First-principles data

Task: estimate the r²SCAN+rVV10 with HSE06 band edges result for Li on Mg's site in Mg2HgCdSe4 (space group I-42m) (in the growth that favours it most).
Answer: midgap formation energy 0.39 eV

Q: What does r²SCAN+rVV10 with HSE06 band edges give for Ag vacancy in Ag2SnSeS2 (space group Cmc21) (in the growth that favours it most)?
A: The midgap formation energy is 0.65 eV.

Task: estimate the r²SCAN+rVV10 with HSE06 band edges result for a fluorine dopant on a tellurium site in ZnIn2Te3Se (space group No. 1) (Wyckoff position 1a at (0.64, 0.14, 0.26), chemical potentials most favourable to the defect).
Answer: midgap formation energy 1.39 eV

Task: estimate the r²SCAN with HSE06 band edges result for a nitrogen dopant on an oxygen site in alpha-cristobalite GeO2 (at the chemical potential limit most favorable to the defect).
Answer: midgap formation energy 2.96 eV

Task: estimate the r²SCAN with HSE06 band edges result for a lanthanum dopant on a calcium site in double perovskite Sr2CaMoO6 (at the chemical potential limit most favorable to the defect) (remark: further charges may be stable).
Answer: midgap formation energy -1.04 eV

Q: What does r²SCAN with HSE06 band edges give for a magnesium interstitial in Mg2CdO3 (space group No. 164) (at the chemical potential limit most favorable to the defect) (remark: further charges may be stable)?
A: The midgap formation energy is 5.07 eV.

Q: What does r²SCAN with HSE06 band edges give for a sulfur interstitial in olivine-type Ca2SiS4 (at the chemical potential limit most favorable to the defect)?
A: The midgap formation energy is 0.95 eV.

Q: What does r²SCAN with HSE06 band edges give for a fluorine dopant on an oxygen site in Ag2Mo2O7 (space group No. 2) (chemical potentials from equilibrium with the compound's decomposition products, position 2i, (x, y, z) = (0.17, 0.05, 0.67)) (remark: further charges may be stable)?
A: The midgap formation energy is 0.39 eV.

Task: estimate the r²SCAN with HSE06 band edges result for a potassium dopant on a barium site in beta-BaCu4S3 (at the chemical potential limit most favorable to the defect) (remark: The perfect crystal gains by a distortion that a defect or a carrier set off in another calculation, so it is probably unstable at 0 K, and these numbers are for the undistorted form).
Answer: midgap formation energy -0.07 eV

Task: estimate the r²SCAN with HSE06 band edges result for In vacancy in In2Ti2O7 (space group C2/m) (in the growth that favours it most).
Answer: midgap formation energy 4.03 eV

Task: estimate the r²SCAN+rVV10 with HSE06 band edges result for a barium dopant on a potassium site in KNdS2 (space group No. 166) (at the chemical potential limit most favorable to the defect).
Answer: midgap formation energy -1.04 eV

Task: estimate the r²SCAN with HSE06 band edges result for an interstitial hydrogen atom in gamma-MnP4 (at the chemical potential limit most favorable to the defect).
Answer: midgap formation energy 1.44 eV